Simulation summary

rhombohedral CdSnO<sub>3</sub> (cadmium metastannate) (R3c), (10-14) facet by r²SCAN (remark: may be polar) => specific surface energy 1.5 J m-2
orthorhombic perovskite KHgF<sub>3</sub>, (100) facet by r²SCAN => specific surface energy 0.3 J m-2
hexagonal TiBi (P6<sub>3</sub>/mmc), (10-11) facet, terminated by a half-occupied layer of Ti, with Bi beneath by r²SCAN => specific surface energy 0.6 J m-2
YScAsTe (R3m), (11-20) surface, 4.0 Å film by GGA-PBEsol => specific surface energy 1.0 J m-2
Ba2CuO2Cl (R-3m), (10-17) surface by r²SCAN+rVV10 => specific surface energy 0.6 J m-2
orthorhombic CoNi (Pmma), (111) facet by r²SCAN => specific surface energy 2.5 J m-2
orthorhombic SrEr<sub>2</sub>S<sub>4</sub> (Pnma), (100) facet, Sr-terminated, with S beneath by r²SCAN => specific surface energy 0.7 J m-2
cubic Rb<sub>4</sub>Zn<sub>9</sub>Sb<sub>14</sub> (P23), (111) facet, alternative termination by r²SCAN => specific surface energy 0.3 J m-2